Calculated properties

Compound  Symmetry  Theory  Vibrational entropy at 50 K [J/(mol K)]  Vibrational entropy at 100 K [J/(mol K)]  Vibrational entropy at 200 K [J/(mol K)]  Vibrational entropy at 298 K [J/(mol K)]  Vibrational entropy at 600 K [J/(mol K)]  Vibrational entropy at 1000 K [J/(mol K)]  experiment
SnF4  I41/a  r²SCAN  7.0  25.0  67.0  103.5  181.0  242.5  SnF4 (I4/mmm): standard entropy 115 J/(mol K) (298.15 K)